r2SCAN+U run on tetragonal MoVCrO₆ (P4₂nm) finished: number of 2p electrons per oxygen atom in filled states = 4.9, band center ε_2p − E_VBM of occupied O states = -3.73 eV
r²SCAN run on orthorhombic AlPtPd (Pnma) finished: number of 4d electrons per palladium atom in filled states = 9.3, E_F-referenced center of mass of the occupied Pd 4d partial DOS = -3.44 eV, number of 5d electrons per platinum atom in filled states = 9.1, E_F-referenced center of mass of the occupied Pt 5d partial DOS = -3.61 eV, number of 3p electrons per aluminum atom in filled states = 2.1, E_F-referenced center of mass of the occupied Al 3p partial DOS = -4.46 eV
BEEF-vdW run on trigonal Pb₅Ge₃O₁₁ (P3) finished: bulk modulus B = 31 GPa [observed: bulk modulus = 39.51 GPa (trigonal, single crystal, 298 K, Hill average of single-crystal constants, adiabatic, ultrasonic pulse)]
r2SCAN+U run on MnInF6 (P-1) finished: mean Bader atomic volume of manganese = 7.5 Å^3, mean Bader atomic volume of indium = 11.2 Å^3, mean Bader atomic volume of fluorine = 14.8 Å^3
r²SCAN run on MgRhSi3 (Imm2) finished: mean atoms-in-molecules (AIM) charge on Mg = 1.63 e, mean atoms-in-molecules (AIM) charge on Rh = -1.76 e, mean atoms-in-molecules (AIM) charge on Si = 0.05 e
r²SCAN run on rhombohedral Ga₃In₂As₃P₂ (R3m) finished: density = 5.028 g/cm3, average nearest-neighbor distance = 2.452 Å, unit cell dimension a = 4.071 Å, length of lattice vector c = 50.08 Å, average P-site bond length (4 nearest neighbors) = 2.481 Å
LDA run on orthorhombic Ca₂GeS₄ (Fddd), (001) surface plane, 11.3 Å film (remark: doubtful: it includes the strain energy of another functional's geometry) finished: surface energy γ = 0.50 J/m²
r2SCAN+U run on hexagonal AuNi₂AgO₄ (P-6m2) finished: calculated band gap with SOC = 0.00 eV
r2SCAN+rVV10 shifted to the HSE06 gap run on orthorhombic Dy₂BaSe₄ (Pnma) finished: refractive index n_a at 589 nm = 2.63, refractive index n_b at 589 nm = 2.71, index of refraction along c at a wavelength of 589 nm = 2.69
r²SCAN run on monoclinic NiTi₂As (P2₁/m) finished: lightness (L*) = 76, a* = 0.00, yellowness (b*) = -1, C* = 1
r2SCAN with spin–orbit coupling run on monoclinic MgBi₂S₄ (C2/m) finished: intrinsic thermopower at 900 K = -294 uV/K
HSE06 run on NaMnCl4 (C2/c) finished: maximum absolute local magnetic moment on Mn (atomic-sphere integration) = 3.75 Bohr magnetons